First-principles data

According to AMSET in r2SCAN, rhombohedral Rb₂TiTeO₆ [R3] (temperature: 300, carriers: holes, doping: 19) has an AMSET-calculated hole mobility μh at room temperature of 0.4 cm2/V·s, an AMSET-predicted Seebeck coefficient α at nh = 10¹⁹ cm⁻³ and T = 300 K of 589 μV/K and a (S²σ)_max for hole doping (AMSET, T = 300 K) of 3.0 μW/(cm K²).